Within r2SCAN+rVV10, a (2 0 -1) slab of monoclinic NbSbTe (C2/m) is found to have an E_surf of 0.36 J/m2. Within r2SCAN+rVV10, a (3 0 1) slab of tetragonal InKSe₂ (I4/mcm) is found to have an E_surf of 0.45 J/m2. Within r2SCAN, a (1 1 0) slab of cubic InMgS₂ (Fd-3m) (remark: perhaps lowered by a distortion) is found to have an E_surf of 0.17 J/m2. Within r2SCAN+rVV10, the (01-12) surface of KPtSb2 (R3m) is found to have an E_surf of 0.65 J/m2. A (1 1 1) slab of C15 Mo₂Zr was studied in r2SCAN, where its E_surf equals 2.88 J/m2. The (111) surface of CuTaO3 (C2/m) was studied in r2SCAN (remark: perhaps lowered by a distortion), where its E_surf equals 0.75 J/m2. Within r2SCAN, a (0001) slab of 6H-perovskite Ir₂NiBa₃O₉ (half a layer of Ni termination above BaO₃) is found to have an E_surf of 0.88 J/m2. Within r2SCAN+rVV10, a (0 0 1) slab of tetragonal Sr₄As₂O (I4/mmm) (Sr termination above As) is found to have an E_surf of 0.66 J/m2. Within PBEsol, a (1 0 0) slab of monoclinic Ni₅Pd₂Pt₂ (C2/m) (slab thickness = 20.8 Å) is found to have an E_surf of 2.34 J/m2. Within PBEsol, a (1 0 0) slab of orthorhombic PdRbCsSe₂ (Imm2) (slab thickness = 11.5 Å) is found to have an E_surf of 0.65 J/m2. A (0 0 1) slab of tetragonal Ga₆CdAs₄Se₄ (P-42m) was studied in r2SCAN+rVV10, where its E_surf equals 0.60 J/m2. Within r2SCAN, the (110) surface of eta-Mn3N2 (I4/mmm) (4.0 Å film) (remark: not the ground state) is found to have an E_surf of 1.15 J/m2.